Computed values

Formula, Symmetry, Theory, Remark, Magnetic moment [μB/formula unit]
Co₂Ni₃Mn, "Amm2, no. 38", v2-sregTM, another spin order may be lower, 7.95
MoPb₂O₅, "C2/m, no. 12", r2SCAN meta-GGA, -, 0.00
Mn₆Li₅N₆, "C222, no. 21", r2SCAN meta-GGA, -, 0.00
AlY₂Ge₂, "Immm, no. 71", r2SCAN meta-GGA, -, 0.00
PtMnP, "F4̄3m, no. 216", DFT (PBE), another spin order may be lower, 4.00
Bi₂S₃, "R3̄m, no. 166", r2SCAN+rVV10, -, 0.00
NbYC₂, "Pnma, no. 62", r2SCAN meta-GGA, -, 0.00
TiW2NiB3, Cmc21, r2SCAN+rVV10, -, 0.00
V₃S₃SeTe₂, "Cm, no. 8", DFT (PBEsol), another spin order may be lower, 2.25
Al₄GaFe₇, "P3̄m1, no. 164", r2SCAN meta-GGA, -, 16.69
Ba2LuUO6, P21/c, DFT (PBE), -, 1.0
GdSb₂O₄I, "P4/mmm, no. 123", r2SCAN meta-GGA, -, 0.00
NbTa₂C₂S, "P6₃/mmc, no. 194", r2SCAN meta-GGA, -, 0.00
Ba2YOsO6, Fm-3m, OFR2, not the ground state, 2.95
Co₂CaO₄, "I4̄, no. 82", DFT (PBE), -, 1.28
ReIrTh₂I₂, "R3m, no. 160", r2SCAN meta-GGA, the magnetic order is undecided, 0.39